{"formula": "W2TiMoS8", "sg": "P3m1, #156", "xc": "r2SCAN+rVV10", "cell volume (Z = 1) [Å³]": 220.3}
{"formula": "CaAu2GeS2Se2", "sg": "C2", "xc": "PET-MAD-S 1.6 (machine-learned potential)", "unit cell volume (16 atoms) [Å³]": 411.6, "volume per atom [Å³]": 25.72}
{"formula": "Ti2PbCN2", "sg": "P3m1, #156", "xc": "GGA-PBEsol", "unit cell volume [Å³]": 72.99, "number of atoms in the cell": 6}
{"formula": "Ag7Al3", "sg": "C2/m, #12", "xc": "PET-MAD-S 1.6 (machine-learned potential)", "conventional cell volume (20 atoms) [Å³]": 331.4, "volume per atom [Å³]": 16.57}
{"formula": "IrCoGeSi", "sg": "P21", "xc": "GGA-PBE", "unit-cell volume [Å³]": 104.5, "number of atoms in the cell": 8}
{"formula": "cubic CdS", "sg": "F-43m, #216", "xc": "PBEsol+D3(BJ)", "cell volume V (8 atoms) [Å³]": 191.4}
{"formula": "KScTe2", "sg": "P-3m1", "xc": "PET-OMAD-S (machine-learned potential)", "cell volume [Å³]": 126.1, "number of atoms in the cell": 4}
{"formula": "TiSn2O6", "sg": "P-31m, #162", "xc": "TM", "unit cell volume (Z = 1) [Å³]": 102.9}
{"formula": "Nb5Ru4B", "sg": "Pm, #6", "xc": "r²SCAN", "unit cell volume [Å³]": 596.4, "number of atoms in the cell": 40}
{"formula": "In2AlN3", "sg": "Immm", "xc": "PET-MAD-S 1.6 (machine-learned potential)", "conventional cell volume [Å³]": 134.3, "number of atoms in the cell": 12}
{"formula": "Na2TlNbO4", "sg": "I-42m, #121", "xc": "HSE", "conventional cell volume (Z = 2) [Å³]": 271.3, "volume per atom [Å³]": 16.96}
{"formula": "In2Ga2P3As", "sg": "Fmm2", "xc": "GGA-PBEsol", "cell volume [Å³]": 744.7, "number of formula units Z": 4}
{"formula": "Cu2NbGe", "sg": "P4/mmm, #123", "xc": "r²SCAN", "volume of the unit cell [Å³]": 56.20, "number of atoms in the cell": 4}
{"formula": "Sr2UZnO6", "sg": "Fm-3m", "xc": "r²SCAN", "cell volume V [Å³]": 560.0, "number of formula units Z": 4}
{"formula": "OsW7Sb16O48", "sg": "P1, #1", "xc": "r2SCANh", "cell volume [Å³]": 1017, "number of atoms in the cell": 72}
{"formula": "InSbO4", "sg": "I41/amd", "xc": "DFT-LDA", "unit cell volume [Å³]": 310.7, "number of formula units Z": 4, "volume per atom [Å³]": 12.94}
{"formula": "Cd3SeTe2", "sg": "C2/c, #15", "xc": "GGA-PBEsol", "volume of the conventional unit cell (24 atoms) [Å³]": 613.0}
{"formula": "NaAuSe", "sg": "F-43m, #216", "xc": "GGA-PBEsol", "cell volume [Å³]": 259.3, "number of atoms in the cell": 12}
{"formula": "half-Heusler HfCoBi", "sg": "F-43m, #216", "xc": "GGA-PBEsol", "cell volume (Z = 4) [Å³]": 227.9}
{"formula": "Cs2TaCl4I2", "sg": "I4/mmm, #139", "xc": "r2SCAN-L", "unit cell volume [Å³]": 627.3, "number of formula units Z": 2}
{"formula": "Mg5ZnO6", "sg": "P31m, #157", "xc": "GGA-PBEsol", "unit cell volume (12 atoms) [Å³]": 142.3}
{"formula": "GaIn3N4", "sg": "Pmn21", "xc": "GFN1-xTB (tight binding)", "volume of the conventional unit cell [Å³]": 257.3, "number of atoms in the cell": 16, "volume per atom [Å³]": 16.08}
{"formula": "NaUSe4", "sg": "R-3m", "xc": "HSE", "remark": "doubtful: this method may have relaxed the cell to another structure than the given one", "cell volume V (hexagonal axes) [Å³]": 472.8, "number of atoms in the cell": 18}
{"formula": "HfTaVC2", "sg": "R3m, #160", "xc": "r²SCAN", "volume of the conventional unit cell (hexagonal axes, Z = 3) [Å³]": 187.3, "volume per atom [Å³]": 12.48}